{"formula": "Sr3UZr2N6", "sg": "C2/m", "case": "temperature: 600 K", "xc": "r2SCAN", "phonon frequency below which 50% of the heat is carried for a grain size of 100 nm [cm^-1]": 85, "phonon frequency below which 90% of the heat is carried for a grain size of 100 nm [cm^-1]": 179}
{"formula": "SrAuScS3", "sg": "P21/m", "case": "temperature: 600 K", "xc": "r2SCAN", "phonon frequency below which 50% of the heat is carried for a grain size of 100 nm [cm^-1]": 62, "phonon frequency below which 90% of the heat is carried for a grain size of 100 nm [cm^-1]": 200}
{"formula": "CaFeSn2O6", "sg": "P42/nmc", "case": "at 600 K", "xc": "r2SCAN+U", "phonon frequency below which 50% of the heat is carried for a grain size of 100 nm [cm^-1]": 77, "phonon frequency below which 90% of the heat is carried for a grain size of 100 nm [cm^-1]": 508}
{"formula": "Ba3Sc2WO9", "sg": "P-3m1", "case": "temperature: 300 K", "xc": "r2SCAN", "phonon frequency below which 50% of the heat is carried for a grain size of 100 nm [cm^-1]": 90, "phonon frequency below which 90% of the heat is carried for a grain size of 100 nm [cm^-1]": 324}
{"formula": "BaSn2O3", "sg": "C2", "case": "temperature: 300 K", "xc": "r2SCAN", "phonon frequency below which 50% of the heat is carried for a grain size of 100 nm [cm^-1]": 35, "phonon frequency below which 90% of the heat is carried for a grain size of 100 nm [cm^-1]": 333}
{"formula": "KBa4Sb3O", "sg": "I4/mcm", "case": "temperature: 300 K", "xc": "r2SCAN+rVV10", "phonon frequency below which 50% of the heat is carried for a grain size of 100 nm [cm^-1]": 39, "phonon frequency below which 90% of the heat is carried for a grain size of 100 nm [cm^-1]": 134}
{"formula": "YOF", "sg": "Pnma", "case": "at 300 K", "xc": "r2SCAN", "phonon frequency below which 50% of the heat is carried for a grain size of 100 nm [cm^-1]": 116, "phonon frequency below which 90% of the heat is carried for a grain size of 100 nm [cm^-1]": 402}
{"formula": "SrVSi2O6", "sg": "C2/c", "case": "temperature: 600 K", "xc": "r2SCAN+U", "phonon frequency below which 50% of the heat is carried for a grain size of 100 nm [cm^-1]": 106, "phonon frequency below which 90% of the heat is carried for a grain size of 100 nm [cm^-1]": 476}
{"formula": "CaIn2SnO6", "sg": "R3", "case": "temperature: 600 K", "xc": "r2SCAN", "phonon frequency below which 50% of the heat is carried for a grain size of 100 nm [cm^-1]": 76, "phonon frequency below which 90% of the heat is carried for a grain size of 100 nm [cm^-1]": 184}
{"formula": "ZnSnF6 (zinc hexafluorostannate)", "sg": "R-3", "case": "temperature: 600 K", "xc": "r2SCAN", "phonon frequency below which 50% of the heat is carried for a grain size of 100 nm [cm^-1]": 64, "phonon frequency below which 90% of the heat is carried for a grain size of 100 nm [cm^-1]": 177}
{"formula": "GeSi2As4", "sg": "I-42m", "case": "temperature: 300 K", "xc": "r2SCAN", "phonon frequency below which 50% of the heat is carried for a grain size of 100 nm [cm^-1]": 83, "phonon frequency below which 90% of the heat is carried for a grain size of 100 nm [cm^-1]": 136}
{"formula": "14H-silicon carbide", "case": "temperature: 300 K", "xc": "r2SCAN", "phonon frequency below which 50% of the heat is carried for a grain size of 100 nm [cm^-1]": 298, "phonon frequency below which 90% of the heat is carried for a grain size of 100 nm [cm^-1]": 459}